Compound; Space group; Theory; Result
ReTiS2Se2; No. 187; PBE+D3(BJ); conventional cell volume (6 atoms) 110.9 Å³
BaPTe3; No. 14; MACE-MPA-0 (machine-learned potential); conventional cell volume (20 atoms) 724.6 Å³